Calculated properties

Calculations on Pt4AgCu5 (space group Pmmm) with DFT (r2SCAN) yield a unit-cell volume (10 atoms) of 136.5 Å³.
With DFT (r2SCAN), we obtain for SiC4H8Br4 (space group P-421c) a unit cell volume (Z = 2) of 537.5 Å³ and a volume per atom of 15.81 Å³.
With DFT (PBEsol), we obtain for Be$_4$SeS$_3$ (space group #215) a unit cell volume of 118.7 Å³ and a number of formula units Z of 1.
Calculations on BiSbO$_2$Te$_2$ (space group #65) with DFT (PBE) yield a cell volume of 294.7 Å³, a number of atoms in the cell of 12 and a volume per atom of 24.56 Å³.
Calculations on Co$_2$NaSe$_2$ (space group #139) with DFT (PBEsol) yield a cell volume V of 172.3 Å³, a number of formula units Z of 2 and a volume per atom of 17.23 Å³.
With DFT (r2SCAN), we obtain for Pu$_3$CdK$_2$O$_{12}$ (space group #13) a conventional cell volume of 580.3 Å³ and a number of formula units Z of 2.
With DFT (PBEsol), we obtain for NbMo4Cr (space group P4/mmm) a unit cell volume of 90.06 Å³ and a number of formula units Z of 1.
Calculations on Cs$_3$PO$_3$S (space group #11) with DFT (r2SCAN) yield a cell volume of 397.3 Å³ and a number of atoms in the cell of 16.